r2SCAN+U gives NaBaWMoO6 (F-43m) a unit cell volume of 519.6 Å³ and a number of atoms in the cell of 40.

rev-vdW-DF2 predicts that fluorite-type AuGa2 has a unit cell volume of 236.4 Å³ and a number of atoms in the cell of 12.

HSE06 hybrid DFT predicts that CsZnP (P-6m2) has a cell volume V of 85.98 Å³ and a number of atoms in the cell of 3.

GGA-PBE predicts that SrSnHfZrO6 (R3m) has a volume of the conventional unit cell (hexagonal axes, Z = 3) of 439.8 Å³.

r2SCAN meta-GGA predicts that Sc2ZrN3 (P-3m1) has a unit cell volume (Z = 1) of 69.54 Å³ and a volume per atom of 11.59 Å³.

r2SCAN meta-GGA predicts that Hg4STe3 (P3m1) has a unit-cell volume of 264.8 Å³, a number of formula units Z of 1 and a volume per atom of 33.10 Å³.

optB88-vdW gives HfZr2Co3Zn3In3 (Imm2) a unit-cell volume (24 atoms) of 396.4 Å³ and a volume per atom of 16.52 Å³.

r2SCAN+D4 gives (NHCl2)(Cl2) (P-1) a cell volume V (12 atoms) of 266.8 Å³.

HSE06 hybrid DFT predicts that CuGeAsTe (Pmn21) has a conventional cell volume (8 atoms) of 195.8 Å³ and a volume per atom of 24.47 Å³.

MACE-MPA-0 (machine-learned potential) predicts that Cu4In2SnBi (Pmm2) has a unit cell volume of 158.9 Å³ and a number of atoms in the cell of 8.

r2SCAN meta-GGA predicts that NaZrSe2 (R-3m) has a unit cell volume (hexagonal axes) of 270.8 Å³ and a number of formula units Z of 3.

GGA-PBEsol predicts that Ca2Mg2SeS3 (Amm2) has a conventional cell volume of 359.2 Å³ and a number of atoms in the cell of 16.

GFN1-xTB (tight binding) predicts that In3BN4 (R-3m) has a volume of the unit cell (hexagonal axes, Z = 3) of 295.9 Å³ and a volume per atom of 12.33 Å³.

GGA-PBE predicts that Zr4MoNi (F-43m) has a unit cell volume of 1913 Å³, a number of formula units Z of 16 and a volume per atom of 19.93 Å³.

r2SCAN+D4 predicts that LiSb5Te2 (R-3m) has a volume of the conventional unit cell (hexagonal axes) of 685.0 Å³, a number of atoms in the cell of 24 and a volume per atom of 28.54 Å³.

PET-OMat-S (machine-learned potential) gives Sc4Ir2InAl (Pmmm) a unit cell volume of 152.1 Å³, a number of formula units Z of 1 and a volume per atom of 19.02 Å³.

r2SCAN meta-GGA predicts that MnFeGaS4 (I-4) has a unit cell volume (Z = 2) of 299.3 Å³.

GGA-PBEsol predicts that Cr2Te3 (P-31c) has a conventional cell volume of 473.3 Å³ and a number of atoms in the cell of 20.

MACE-MPA-0 (machine-learned potential) predicts that Bi2CuAgO4 (P-6m2) has a cell volume of 145.3 Å³, a number of formula units Z of 1 and a volume per atom of 18.16 Å³.

SevenNet-l3i5 (machine-learned potential) predicts that W2TaSi2C5 (P3m1) has a unit-cell volume of 121.6 Å³, a number of formula units Z of 1 and a volume per atom of 12.16 Å³.

vdW-DF3-opt1 gives Cu3Ga (Pm-3m) a cell volume (Z = 1) of 48.49 Å³ and a volume per atom of 12.12 Å³.

r2SCAN meta-GGA predicts that Mo7Cu (I4/mmm) has a volume of the unit cell (16 atoms) of 245.1 Å³ and a volume per atom of 15.32 Å³.

PET-MAD-S 1.6 (machine-learned potential) gives Cd2In (I4/mmm) a volume of the unit cell of 143.5 Å³ and a number of formula units Z of 2.

r2SCAN+rVV10 gives Cd5Se4S (P3m1) a unit cell volume of 554.2 Å³ and a number of formula units Z of 2.